We ran r2SCAN+D3(BJ) on NbPtSSe3 in P3m1 and found that its mass density is 7.174 g/cm3, its mean nearest-neighbour (NN) spacing is 2.515 angstrom, its cell length a is 3.576 angstrom, its cell parameter along the c axis is 11.64 angstrom and its average distance from the Nb site to its 6 nearest neighbors is 2.566 angstrom.

When the Pd-Au-Cd compound Pd2AuCd8 in Immm is calculated with DFT (r2SCAN), the mass density is 10.20 g/cm3, the decomposition energy (negative if stable) is 16 meV atom⁻¹, the cohesive energy (E_coh) is 2.07 eV/atom and the DOS at E_F is 0.26 per eV per atom.

When HoSb in Fm-3m (no spin) is calculated with r2SCAN+rVV10, the mass density is 8.26 g/cm3 and the DOS at E_F is 0.114 per eV per atom.

When amorphous Ge21Sn9Se65Te5 is calculated with r2SCAN+rVV10 (remark: a learned potential made the glass), the ρ is 4.519 g/cm3, the E is 17.737 GPa, the average CN is 2.603, the average bond length is 2.448 angstrom and the formation energy per atom (E_form) is -0.197 eV/atom.